First-principles data

ordered ZrSe$_{1.5}$S$_{0.5}$ (Pmn2$_1$), S vacancy ($\mathrm{V_{S}}$) by DD-RSH-CAM (remark: further charges may be stable) -> transition level above valence band (+2/+1) 0.96 eV, transition level below conduction band (+2/+1) 0.30 eV
BeHg$_4$Se$_5$ (I$\bar{4}$), substitutional Li on the Be site ($\mathrm{Li_{Be}}$) by DD-RSH-CAM (remark: further charges may be stable) -> transition level above valence band (+1/-1) 0.11 eV, transition level below conduction band (+1/-1) 0.66 eV
polar orthorhombic hafnium(IV) oxide (Pca2$_1$), substitutional Sr on the Hf site paired with substitutional Sc on the Hf site ($\mathrm{Sr_{Hf}}$–$\mathrm{Sc_{Hf}}$) by r²SCAN -> transition level above valence band (0/-1) 0.19 eV, transition level above valence band (-1/-3) 0.78 eV
Al4GeO8 (C2/m), Al on Ge's site by HSE06 (remark: further charges may be stable) -> transition level above valence band (0/-1) 1.08 eV, transition level below conduction band (0/-1) 4.87 eV
HgMgS$_4$Zn$_2$ (I$\bar{4}$2m), Hg vacancy ($\mathrm{V_{Hg}}$) by HSE06 (remark: further charges may be stable) -> transition level above valence band (+2/0) 0.66 eV, transition level below conduction band (+2/0) 2.01 eV, transition level above valence band (0/-2) 1.14 eV, transition level below conduction band (0/-2) 1.54 eV
amorphous Ga$_{40}$O$_{60}$ (at.%), substitutional Nb on the Ga site ($\mathrm{Nb_{Ga}}$), mean over sites by r²SCAN (remark: the same calculation in HSE06 failed its lab check; a learned potential made the glass) -> transition level above valence band (+2/+1) 2.53 eV, transition level above valence band (+1/0) 2.94 eV, transition level above valence band (0/-1) 3.42 eV, transition level above valence band (+2/0) 2.67 eV
Li$_4$P$_2$Sr (R$\bar{3}$m), substitutional C on the P site ($\mathrm{C_{P}}$) by r²SCAN with HSE06 band edges -> transition level above valence band (+1/0) 0.34 eV, transition level below conduction band (+1/0) 1.31 eV, transition level above valence band (0/-1) 0.97 eV, transition level below conduction band (0/-1) 0.68 eV
4H-carborundum, substitutional Cl on the C site paired with substitutional B on the C site ($\mathrm{Cl_{C}}$–$\mathrm{B_{C}}$) by r²SCAN -> transition level above valence band (+2/+1) 1.70 eV, transition level above valence band (+1/0) 2.06 eV, transition level above valence band (0/-1) 2.41 eV, transition level above valence band (-1/-2) 2.69 eV
CaO$_7$P$_2$Pd (Imma), interstitial O ($\mathrm{O_{i}}$) by DD-RSH-CAM (remark: further charges may be stable) -> transition level above valence band (0/-1) 1.44 eV, transition level below conduction band (0/-1) 3.60 eV
amorphous Al2SiO5, W on Al's site, mean over sites by HSE06 (remark: this method failed its lab check; a learned potential made the glass; HSE06 spreads holes too much in silica) -> transition level above valence band (+2/+1) 2.50 eV, transition level below conduction band (+2/+1) 3.24 eV, transition level above valence band (+1/0) 3.73 eV, transition level below conduction band (+1/0) 2.01 eV, transition level above valence band (0/-1) 4.47 eV, transition level below conduction band (0/-1) 1.27 eV
B$_2$C$_2$Ca (I4/mcm), H interstitial defect ($\mathrm{H_{i}}$) by HSE06 -> transition level above valence band (+1/0) 0.97 eV, transition level below conduction band (+1/0) 0.03 eV
Ag2InAlO4 (P-3m1), Sn on In's site by r²SCAN with HSE06 band edges -> transition level above valence band (+1/0) 1.99 eV, transition level below conduction band (+1/0) 0.06 eV